* PdAuSn8 (C222), m/n superlattice, m = 1, n = 1: AM05 DOS within ~0.4 eV of EF 0.417 states/eV per atom
* Li2MgNi3H9 (P-3m1), -1.5% isotropic strain within the (0001) plane: r2SCAN meta-GGA DOS within ~0.4 eV of EF 0.130 states/eV per atom, strain energy 1.801 meV per atom, mean biaxial stress (tension positive) -2.762 GPa
* Ti4InSbN2 (P-6m2): HSE06 hybrid DFT DOS within ~0.4 eV of EF 0.438 states/eV per atom
* MgCu2SnTe4 (P-42m), neutral Cu vacancy, 32-atom cell: HISS DOS within ~0.4 eV of EF 0.311 states/eV per atom